First-principles data

Task: estimate the HSE12+SOC result for a (010) slab of Ag₃AuS₂ (Ibam, no. 72) (12.7 Å film).
Answer: E_vac − E_VBM 5.4 eV